Rh<sub>5</sub>GaP (P4/mmm, #123) was studied in PBEsol+DMFT, where its highest long-lived on-site d-electron moment in the paramagnetic (PM) phase equals 0.122 μB, its highest instantaneous on-site magnetic moment of the d electrons equals 1.249 μB and its mass enhancement m*/m equals 1.164.